LDA gives MnTa in Pm-3m a cell volume (Z = 1) of 26.97 Å³ and a volume per atom of 13.49 Å³. revPBE0 predicts that AlKSi in P63/mmc has a cell volume of 173.8 Å³, a number of formula units Z of 2 and a volume per atom of 28.96 Å³. PBEsol predicts that Mg2YSi2 in C2/m has a cell volume (10 atoms) of 197.1 Å³ and a volume per atom of 19.71 Å³. r²SCAN gives Ga5Ge2 in C2 a cell volume of 641.5 Å³ and a number of atoms in the cell of 28. PET-OMat-S+D3(BJ) (machine-learned potential) predicts that CuInTe2 (copper indium telluride) in Pmn21 has a cell volume of 238.5 Å³, a number of formula units Z of 2 and a volume per atom of 29.81 Å³. r²SCAN gives BeFeB in Cmcm a cell volume (12 atoms) of 96.00 Å³ and a volume per atom of 8.000 Å³. r²SCAN predicts that CrYLaO6 in P-1 has a cell volume of 483.5 Å³ and a number of formula units Z of 4. r²SCAN gives WMoSc2Mg2O8 in C2/m (remark: not the ground state) a cell volume of 326.2 Å³ and a number of formula units Z of 2.